Simulation summary

Q: What does r2SCAN give for Ni7Au2 [P-31m]?
A: The states at the Fermi level is 1.23 per eV per atom.

Task: estimate the r2SCAN+rVV10 result for orthorhombic ordered RbNa0.5Li0.5S [Ibam].
Answer: mean Bader basin volume (Rb) 28.7 Å³, mean Bader basin volume (Na) 9.1 Å³, mean Bader basin volume (Li) 3.9 Å³ and mean Bader basin volume (S) 40.3 Å³

Task: estimate the r2SCAN+U result for orthorhombic cobalt(II) orthovanadate (Co3V2O8) [Cmc21].
Answer: mean linear thermal expansion (1000 K) 9.5 ppm/K and mean linear thermal expansion (1300 K) 9.6 ppm/K

Q: What does HSE06 give for trigonal Bi2PrLi3 [P-3m1]?
A: The undoped conductivity over relaxation time (a, 300 K) is 1.9 ×10¹⁸ per Ω m s, the undoped conductivity over relaxation time (a, 600 K) is 4.3 ×10¹⁸ per Ω m s, the undoped conductivity over relaxation time (a, 900 K) is 7.9 ×10¹⁸ per Ω m s, the undoped conductivity over relaxation time (c, 300 K) is 5.4 ×10¹⁸ per Ω m s, the undoped conductivity over relaxation time (c, 600 K) is 10 ×10¹⁸ per Ω m s and the undoped conductivity over relaxation time (c, 900 K) is 16 ×10¹⁸ per Ω m s.